{"formula": "BaSrNiRh", "sg": "R3m", "xc": "r²SCAN+rVV10", "shear modulus μ [GPa]": 8.7, "modulus of elasticity in tension [GPa]": 23.4, "Poisson's ratio": 0.34, "D_calc [g/cm3]": 5.10, "hydrostatic bulk modulus [GPa]": 19.5}
{"formula": "ZnSnF4", "sg": "P-1", "xc": "hybrid DFT (HSE06)", "magnetic moment per atom [μ_B/atom]": 0.00}
{"formula": "C16H14N4O", "sg": "P21", "xc": "r²SCAN + spin-orbit coupling", "band gap E_g including spin-orbit coupling (r2SCAN) [eV]": 4.12}
{"formula": "gamma-BiBO", "sg": "P2_1/c", "case": "germanium replacing boron (GeB), 4e site, x = 0.32, y = 0.66, z = 0.79, in the growth limit that most favours the defect", "xc": "r²SCAN with HSE06 band edges", "formation energy in the 0 charge state with the Fermi level at the valence band maximum [eV]": 3.15, "formation energy in the -1 charge state with the Fermi level at the valence band maximum [eV]": 6.29}
{"formula": "CeYBr6", "sg": "C2/m", "xc": "r²SCAN+rVV10", "E_above_hull [meV/atom]": 64, "energy of cohesion [eV/atom]": 4.29, "D_calc [g/cm3]": 4.21}
{"formula": "CsNaLaCl5", "sg": "C2/c", "xc": "r²SCAN+rVV10", "E_above_hull [meV/atom]": 99, "energy of cohesion [eV/atom]": 4.07, "D_calc [g/cm3]": 2.80}
{"formula": "CuAlSe0.5Te1.5", "sg": "I-42d", "case": "random-alloy phase", "xc": "r²SCAN+rVV10", "mixing enthalpy ΔH_mix [meV/atom]": 15.5, "regular solution parameter Ω [eV per shared site]": 0.165, "D_calc [g/cm3]": 5.22, "relative volume deviation from Vegard's law [%]": 0.0}
{"formula": "Sr2CaLaIr", "sg": "P4/mmm", "xc": "DFT (r2SCAN)", "avg. Bader charge (Sr) [e]": 1.12, "avg. Bader charge (Ca) [e]": -0.57, "avg. Bader charge (La) [e]": 0.78, "avg. Bader charge (Ir) [e]": -2.46}
{"formula": "Cs2Cu2ZrTe4", "sg": "C222", "xc": "DFT (r2SCAN)", "bandgap (r2SCAN, SOC not included) [eV]": 1.49}
{"formula": "Sr3Ni4Ga4", "sg": "I-43m", "xc": "DFT (r2SCAN)", "remark": "metallic, and in good metals electrons carry most of the heat", "ratio of bulk to shear moduli (K/G)": 1.90, "v_l [km s⁻¹]": 4.60, "transverse elastic wave velocity v_t [km s⁻¹]": 2.56, "average acoustic velocity [km s⁻¹]": 2.85, "T_Debye [K]": 316, "theoretical minimum κ_L [W m-1 K-1]": 0.75}
{"formula": "L12 TaCo3", "sg": "Pm-3m", "case": "Hf substituting for Ta, 1 in 8", "xc": "DFT (PBEsol)", "substitution energy [eV]": 0.16}
{"formula": "Hf2B", "sg": "R3m", "xc": "DFT (r2SCAN)", "remark": "without LO-TO splitting", "highest phonon wavenumber at q = 0 (without LO–TO splitting) [cm-1]": 782}